Calculations on MoKCl4 (space group P-1, #2) with r2SCAN+rVV10 yield a net moment of 0.00 μB/formula unit.

With r2SCAN meta-GGA, we obtain for RePoS (space group F-43m) a net moment of 0.00 μB/formula unit.

Calculations on cubic perovskite MnKF3 with r2SCAN+rVV10 yield a net moment of 0.00 μB/formula unit.

Calculations on VWSe2S2 (space group P-6m2) with r2SCAN+rVV10 yield a net moment of 1.00 μB/formula unit.

With HSE06 hybrid DFT, we obtain for MoLi3N3 (space group Cmc21, #36) a net moment of 0.00 μB/formula unit.

With r2SCAN+U, we obtain for Pt2MgCuO6 (space group Cmmm, #65) a net moment of 0.00 μB/formula unit.

Calculations on Ni2Se3 (space group P-31c, #163) with r2SCAN meta-GGA yield a net moment of 0.3 μB/formula unit.

Calculations on TaCuO3 (space group C2/m, #12) with r2SCAN+U yield a net moment of 0.00 μB/formula unit.

Calculations on SnTiS3 (space group C2/m, #12) with r2SCAN+rVV10 yield a net moment of 0.00 μB/formula unit.

Calculations on LaSeF (space group P63/mmc, #194) with HSE06 hybrid DFT yield a net moment of 0.00 μB/formula unit.

With r2SCAN+rVV10, we obtain for Hg2CuBS4 (space group I-4, #82) a net moment of 0.00 μB/formula unit.

Calculations on Ir2MnSr7O12 (space group R32, #155) with PBE+U (remark: another spin order may be lower) yield a net moment of 3.01 μB/formula unit.